{"formula": "Ti₂Ir₃Ru₃", "sg": "#164", "xc": "r²SCAN", "K0 [GPa]": 278}